Simulation summary

Task: estimate the DFT (r2SCAN) result for Ag2PbGeO4 [P-6m2, no. 187].
Answer: unit-cell volume (8 atoms) 127.3 Å³ and volume per atom 15.91 Å³

Q: What does DFT (r2SCAN) give for the Mg-Cd-Pb compound Mg2Cd3Pb4 [P4/nmm, no. 129]?
A: The unit cell volume is 461.3 Å³ and the number of formula units Z is 2.